First-principles data

formula, symmetry, system, theory, remark, result
La2Sn2O7, Fd-3m, electrons, HSE06 with spin–orbit coupling, -, Seebeck coefficient at 900 K (doping 1e+18 per cm³) -501 μV/K; Seebeck coefficient at 900 K (doping 1e+19 per cm³) -305 μV/K; Seebeck coefficient at 900 K (doping 1e+20 per cm³) -130 μV/K
Sr5Ti2N6, C2/c, "Tm on Sr's site, site 8f at 0.16 0.38 0.72", r²SCAN with HSE06 band edges, further charges may be stable, zero phonon line (hole capture at charge 0) 2.22 eV; relaxation energy (hole capture at charge 0) 0.50 eV; mean phonon energy (hole capture at charge 0) 62 meV; lower bound on the Huang Rhys factor (hole capture at charge 0) 8.1; classical barrier to nonradiative capture (hole capture at charge 0) 1.49 eV; emission peak if radiative (hole capture at charge 0) 1.72 eV
Y2Rh9B6, P6/mmm, -, r²SCAN, -, volume 13.5 Å³ per atom
Rh3Al5, Cmmm, -, r²SCAN, -, reflectance (450 nm) 45 %; reflectance (550 nm) 45 %; reflectance (633 nm) 46 %; reflectance (650 nm) 46 %
Mn2Si, Pnma, -, r²SCAN, -, computed band gap 0.00 eV
WNi4, I4/mmm, -, PBEsol, -, net magnetic moment 0.20 μB per atom
β-Ga2O3, -, C–Ca complex (C(O)–Ca(Ga)), r²SCAN, -, metastable transition level above valence band (0/-1) 3.11 eV; metastable transition level above valence band (-1/-2) 2.38 eV
Ba3Th2HfAs6, C2/m, -, r²SCAN+rVV10, -, computed band gap 0.20 eV
Co2ScSbO6, R3, -, r²SCAN+U, -, effective density of valence states at 300 K 5.6e+20 per cm³; distance to the next valence band of its spin 0.00 eV; distance to the valence top of the other spin 0.04 eV
Ca3Ni7C2, R-3m, -, r²SCAN, -, unscreened plasma energy of free electrons 2.04 eV; lowest plasmon 9.46 eV; plasmonic quality −ε1/ε2 at 633 nm 0.10; sunlight absorbed by an opaque piece 46 %; daylight through a 10 nm film 32 %; width of hyperbolic range 0.00 eV
HfTi3Mn4, P4/mmm, -, r²SCAN, -, Curie temperature 1230 K; mean field temperature 1660 K; magnon bandwidth 816 meV
V5WRu4, P4/mmm, -, r²SCAN, -, unscreened plasma energy of free electrons 4.82 eV; least unscreened plasma energy over polarisations 4.17 eV; lowest plasmon 11.27 eV; sunlight absorbed by an opaque piece 36 %; daylight through a 10 nm film 12 %; width of hyperbolic range 0.00 eV
NbSeS, R3m, -, r²SCAN+rVV10, -, field gradient Vzz (Nb) -7.38 ×10²¹ V/m²; field gradient's asymmetry (Nb) 0.09; quadrupole coupling size (Nb) 57.1 MHz; highest NQR line (Nb) 9.51 MHz; field gradient Vzz (Se) -8.08 ×10²¹ V/m²; field gradient's asymmetry (Se) 0.07
BaAg2(CO3)2, P-3, -, r²SCAN+rVV10, elastically unstable, elastic constant (C11) 87.3 GPa; elastic constant (C12) 64.4 GPa; elastic constant (C13) 34.3 GPa; elastic constant (C33) 35.4 GPa; elastic constant (C44) -8.8 GPa; elastic constant (C14) -4.3 GPa
monoclinic GeO2 (0 1 1) surface, P21/c, -, r²SCAN, -, surface ionization energy 7.95 eV
LaPd2Al, R-3m, -, PBEsol, -, lowest optical phonon at the zone centre (negative if imaginary) 93.09 cm⁻¹; resistivity from phonons at 300 K (in the basal plane) 11.99 μΩ cm; resistivity from phonons at 300 K (along c) 31.29 μΩ cm; electron-phonon coupling constant λ 0.319; electrons' mean free path at 300 K 8.851 nm